Calculated properties

Calculations on Zn2InPN4 (space group Pmn21) with r²SCAN, for one domain at 0 K yield a magnitude of d_33 along [001] of 3.9 pC/N.